When chalcopyrite cadmium tin diarsenide is calculated with HSE06 + SOC, the effective mass of holes m_h along the highest-mass direction is 0.42 mₑ, the valence-band density-of-states effective mass is 0.28 mₑ and the valence band effective density of states N_v at 300 K is 3.7e+18 cm⁻³. Experiment gives CdSnAs2 (I-42d) a hole mass of 0.1 m_e (single crystal, approximate value, galvanomagnetic measurements).